DFT results

With r2SCAN+rVV10, we obtain for the trigonal Ti6O(0001)/hexagonal perovskite Ba5Ta4O15(0001) interface (remark: this method failed a lab check: work of separation) a work of separation of 1.86 J/m².

With r2SCAN+rVV10, we obtain for the orthorhombic Ni2Si(100)/B1 NdTe(100) interface a work of separation of 2.28 J/m², a shortest distance across of 2.46 Å and a contact potential of 1.54 eV.

With r2SCAN+rVV10, we obtain for R-3m NaInSe2(11-20) on P63/mmc WSe2(0001) a work of separation of 0.285 J/m², a shortest distance across of 3.44 Å and an interface dipole of 0.00706 eV.

Calculations on a film of Pb(111) on RuB2(110) (ruthenium diboride structure) with r2SCAN+rVV10 yield a work of separation of 1.55 J/m², a work of adhesion (at most twice the metal's surface energy) of 0.93 J/m², a contact angle of 0 degrees and a spacing of 2.26 Å.

Calculations on Fm-3m MgO(100) on Fm-3m MgSe(100) with r2SCAN+rVV10 yield a work of separation of 0.46 J/m², a shortest distance across of 2.05 Å and an interface dipole of -0.68 eV.

Calculations on the B2 SmRh(100)/413 MAX phase AlTi4N3(0001) interface with r2SCAN+rVV10 yield a work of separation of 4.96 J/m², a shortest distance across of 2.33 Å and a contact potential of -0.561 eV.

With r2SCAN+rVV10, we obtain for the cubic YPt3(110)/body-centered cubic Ta(110) interface a work of separation of 5.43 J/m², a shortest distance across of 2.59 Å and a contact potential of 0.04 eV.

Calculations on the tetragonal CuAlS2(110)/orthorhombic GeSe(001) interface with r2SCAN+rVV10 yield a work of separation of 0.43 J/m², a shortest distance across of 2.42 Å and an interface dipole of 0.91 eV.

Calculations on the tetragonal Ti3Ge(110)/cubic ZnTe(110) interface with r2SCAN+rVV10 (remark: this method failed a lab check: work of separation) yield a work of separation of 1.51 J/m².

With r2SCAN+rVV10, we obtain for Pmmn Ag3Sn(001) on I-42m Cu2CdGeTe4(001) (remark: this method failed a lab check: work of separation) a work of separation of 0.73 J/m².

With r2SCAN+rVV10, we obtain for the monoclinic YTaO4(001)/monoclinic Bi2O3(010) interface a work of separation of 0.67 J/m², a shortest distance across of 2.07 Å and an interface dipole of 1.65 eV.

Calculations on P63/mmc Ru(0001) on Fd-3m SrPd2(111) with r2SCAN+rVV10 yield a work of separation of 2.72 J/m², a shortest distance across of 2.71 Å and a contact potential of 2.12 eV.